| formula | symmetry | method | remark | result |
|---|---|---|---|---|
| cubic LiRh₂Al intermetallic | Fm3̄m | PBEsol | - | total magnetic moment per formula unit 0.00 μB |
| UN2 | Fm-3m | r²SCAN | - | net magnetisation per formula unit 0.00 μ_B |
| monoclinic O7 P2 Ta1 | P2₁ | r²SCAN | - | total magnetic moment per formula unit 1.0 μB |
| hexagonal As1 Br1 Fe2 | P6̄m2 | PBE | another spin order may be lower | total magnetic moment 4.13 μB per formula unit |
| Ca4Pu3RuN8 | R-3m | r²SCAN | - | magnetic moment per formula unit 10.00 μB |
| tetragonal lead zirconium telluride (PbZrTe) | P4/nmm | rev-vdW-DF2 | - | total magnetic moment 0.00 μB per formula unit |
| tetragonal Sc₃FeZn₂ intermetallic | P4/mmm | r²SCAN | - | total spin moment per formula unit 0.85 μB |
| monoclinic aluminum iridium oxide (Al₂IrO₅) | C2/m | r²SCAN | - | magnetic moment 0.00 μB/formula unit |
| monoclinic potassium titanium oxide (KTi₄O₆) | P2₁/m | r²SCAN | - | magnetic moment 0.00 μB per formula unit |
| tetragonal Ti₂Rh₅Cu₂Al₅ intermetallic | P4mm | optB88-vdW | - | total spin moment per formula unit 0.18 μB |
| orthorhombic Br1 Cu4 S3 | Pmn2₁ | r²SCAN | - | net moment per formula unit 0.00 μB |
| trigonal potassium niobium molybdenum oxide (K₂Nb₄Mo₂O₁₇) | P3̄m1 | HSE06 | - | total spin moment 0.00 μB per formula unit |
| tetragonal technetium gallium silicide (Tc₂Ga₃Si) | P4mm | r²SCAN | the magnetic order is undecided | total magnetic moment 0.62 μB/formula unit |
| hexagonal Mo1 Re1 S2 Se2 | P6̄m2 | PBE+D3(BJ) | - | total spin moment 0.47 μB per formula unit |
| orthorhombic lead titanium ruthenium oxide (Pb₂TiRuO₆) | Pmm2 | AM05 | another spin order may be lower | total spin moment 0.64 μB per formula unit |
| tetragonal magnesium ruthenium boride (MgRu₂B₂) | P4/mbm | PBEsol | - | total magnetic moment 0.00 μB per formula unit |
| cubic gadolinium iron phosphide (GdFe₄P₁₂) | Im3̄ | r²SCAN | - | magnetic moment 6.3 μB per formula unit |
| tetragonal Fe₄RuIrAl₆ intermetallic | I4/mmm | PBEsol | another spin order may be lower | total magnetic moment 2.98 μB/formula unit |
| cubic CoAg₃ intermetallic | Pm3̄m | PBEsol | not the ground state | net moment per formula unit 1.35 μB |
| rhombohedral zirconium nitride (Zr₄N₃) | R3̄m | r²SCAN | - | net magnetisation per formula unit 0.00 μ_B |
| tetragonal gallium bismuth antimonide (Ga₂BiSb) | I4̄2d | PBEsol | - | magnetic moment 0.00 μB/formula unit |
| tetragonal barium magnesium arsenide (BaMg₂As₂) | I4/mmm | HSE06 | - | net moment per formula unit 0.00 μB |
| monoclinic lithium gallium vanadium oxide (LiGaVO₄) | C2/m | r2SCAN+U | - | total magnetic moment 1.00 μB per formula unit |
| tetragonal Ag7 Ba8 Cu1 F8 Te8 | I4̄m2 | r2SCAN+rVV10 | - | total magnetic moment 0.00 μB per formula unit |